Simulation summary

When YAuZn11 (C2/m) is calculated with r2SCAN meta-GGA, the average Bader volume of Y is 16.2 Å3, the average Bader volume of Au is 21.4 Å3 and the average Bader volume of Zn is 14.9 Å3. We ran r²SCAN+rVV10 on Ge3AsP2 (C2/m) and found that its average Bader volume of Ge is 18.2 Å3, its average Bader volume of As is 27.0 Å3 and its average Bader volume of P is 25.9 Å3. We ran r2SCAN meta-GGA on La2Ir4AuAs3 (P-4m2) and found that its average Bader volume of La is 20.0 Å3, its average Bader volume of Ir is 20.5 Å3, its average Bader volume of Au is 19.0 Å3 and its average Bader volume of As is 16.4 Å3. We ran r²SCAN+rVV10 on Ba3Ca2Bi4 (C2/m) and found that its average Bader volume of Ba is 31.9 Å3, its average Bader volume of Ca is 16.8 Å3 and its average Bader volume of Bi is 57.6 Å3. When SrCu3Se3 (R-3) is calculated with r2SCAN meta-GGA, the average Bader volume of Sr is 18.9 Å3, the average Bader volume of Cu is 14.3 Å3 and the average Bader volume of Se is 29.7 Å3. We ran r2SCAN meta-GGA on Sc5HfIn4 (P4/mmm) and found that its average Bader volume of Sc is 13.9 Å3, its average Bader volume of Hf is 32.4 Å3 and its average Bader volume of In is 30.8 Å3. When ScPd2Ag (P4/mmm) is calculated with r2SCAN meta-GGA, the average Bader volume of Sc is 10.2 Å3, the average Bader volume of Pd is 18.8 Å3 and the average Bader volume of Ag is 17.3 Å3. We ran r²SCAN+U on NaCu2O2 (Pnma) and found that its average Bader volume of Na is 7.8 Å3, its average Bader volume of Cu is 12.9 Å3 and its average Bader volume of O is 12.8 Å3. When ThAl (Cmcm) is calculated with r2SCAN meta-GGA, the average Bader volume of Th is 29.2 Å3 and the average Bader volume of Al is 24.9 Å3. We ran r²SCAN+rVV10 on vacancy-ordered double perovskite cesium hexachlorotellurate and found that its average Bader volume of Cs is 36.4 Å3, its average Bader volume of Te is 16.8 Å3 and its average Bader volume of Cl is 31.5 Å3. When Sr6Sc2Al4O15 (C2) is calculated with r2SCAN meta-GGA, the average Bader volume of Sr is 16.4 Å3, the average Bader volume of Sc is 8.3 Å3, the average Bader volume of Al is 3.5 Å3 and the average Bader volume of O is 15.8 Å3. We ran r2SCAN meta-GGA on Y4ScS4 (I4/m) and found that its average Bader volume of Y is 18.4 Å3, its average Bader volume of Sc is 17.8 Å3 and its average Bader volume of S is 26.8 Å3.